Calculated properties

Compound	Symmetry	Theory	Optical reflectivity R at 450 nm [%]	Optical reflectivity R at 550 nm [%]	Optical reflectivity R at 633 nm [%]	Optical reflectivity R at 650 nm [%]
YZrTaN₃	P2₁/m	r2SCAN	30	32	35	37
La₂Mg₃Zn₂	C2/m	r2SCAN	63	67	65	64
Ca₆ScS₈	Fm-3m	r2SCAN	14	12	10	9
Sc₅Mg₂Ni₂Au	P4/mbm	r2SCAN	52	49	53	54
Ta₃Mo₂Rh	Cmmm	r2SCAN	59	65	63	63
HfPd₃Au₂	Cmmm	r2SCAN	52	53	54	54
SrCuAu₄Al₂	R-3m	r2SCAN	60	76	76	77
TlBa2CuO5	P4/mmm	r2SCAN	15	12	17	17